Crystal  Space group  Theory  Result
tetragonal LaRuCuGa$_2$ intermetallic  P4/nmm  r²SCAN  absolute value of eQV_zz/h at the ruthenium nucleus 134 MHz; highest Ru NQR frequency 40.3 MHz; V$_{zz}$(Cu) -0.75 ×10²¹ V/m²; η$_Q$(Cu) 0.00; absolute value of eQV_zz/h at the copper nucleus 3.99 MHz; highest Cu NQR frequency 2.00 MHz
hexagonal LaPdSb (lanthanum palladium antimonide)  P6$_3$/mmc  r²SCAN+rVV10  absolute value of eQV_zz/h at the antimony nucleus 128 MHz; highest Sb NQR frequency 38.3 MHz